DFT results

Task: estimate the r2SCAN result for Y2Rh5Zn2Sn in P4/mbm.
Answer: real part of the dielectric function at 633 nm -3.6 and imaginary dielectric function ε_2(633 nm) 17

Task: estimate the r2SCAN result for Ba2Sr5Au4 in C2/m.
Answer: mean Bader charge on barium atoms 0.99 e, mean Bader charge on strontium atoms 1.19 e and mean Bader charge on gold atoms -1.98 e

Q: What does r2SCAN+rVV10 give for Ba2Cd2O2TeSe in P3m1?
A: The barium phonon band centre is 94 cm^-1, the cadmium phonon band centre is 108 cm^-1, the oxygen phonon band centre is 322 cm^-1, the tellurium phonon band centre is 104 cm^-1 and the selenium phonon band centre is 130 cm^-1.

Q: What does r2SCAN+rVV10 give for C5H8ClN3 in C2/m?
A: The stiffness coefficient c11 is 35.8 GPa, the stiffness coefficient c12 is 14.6 GPa, the stiffness coefficient c13 is 10.3 GPa, the stiffness coefficient c22 is 38.2 GPa, the stiffness coefficient c23 is 11.3 GPa and the stiffness coefficient c33 is 16.0 GPa.

Q: What does r2SCAN+rVV10 give for Rb2Ac2NpS6 in C2/m?
A: The N_v at 300 K is 3.8e+20 cm^-3, the splitting between the top valence band and the next same-spin band is 0.01 eV and the separation of the valence-band edges of the two spin channels is 0.62 eV.

Task: estimate the r2SCAN result for Y3Zn9Sn2 in Immm.
Answer: bare intraband plasma frequency ħω_p 4.02 eV, lowest principal unscreened plasma frequency 3.43 eV, lowest bulk plasmon energy 13.45 eV, −Re(ε)/Im(ε) at a wavelength of 633 nm 0.15, solar absorptance of an opaque sample 38 % and fraction of daylight transmitted by a 10-nm-thick film 22 %

Task: estimate the r2SCAN result for CaAgScF6 in P42nm.
Answer: principal EFG component V_zz at the Ag site -3.85 ×10²¹ V/m², η of the EFG at Ag 0.88, principal EFG component V_zz at the Ca site 1.63 ×10²¹ V/m², η of the EFG at Ca 0.05, size of the Ca NMR quadrupolar coupling C_Q 1.61 MHz and position of the highest-frequency peak in the calcium NQR spectrum 0.345 MHz

Task: estimate the vdW-DF2 result for IrSn2 in Fm-3m.
Answer: unit cell dimension a 6.670 angstrom
Measurements on it find a = 6.338 Å (fluorite type).

Q: What does r2SCAN give for the (0 1 0) surface of Ba3MgGe2 in Ibam (23.0 Å film)?
A: The surface ionisation energy is 1.96 eV.

Q: What does r2SCAN+rVV10 give for Fr2CuBrCl6 in I4/mmm?
A: The mean Bader charge on francium atoms is 0.90 e, the mean Bader charge on copper atoms is 0.99 e, the mean Bader charge on bromine atoms is 0.26 e and the mean Bader charge on chlorine atoms is -0.51 e.

Task: estimate the r2SCAN+rVV10 result for Hg3(SeO4)(TeO3)2 in P2_1.
Answer: rigidity modulus 16.8 GPa, elastic modulus (E) 46.3 GPa, Poisson's ratio ν 0.38, crystallographic density D_x 7.60 g/cm³, K 60.0 GPa and universal anisotropy factor A_U 0.32

Q: What does r2SCAN give for VCr2B4 in Immm?
A: The shortest B–B distance is 1.73 angstrom, the nearest-neighbour bond length d(Cr–B) is 2.15 angstrom and the nearest-neighbour bond length d(V–B) is 2.27 angstrom.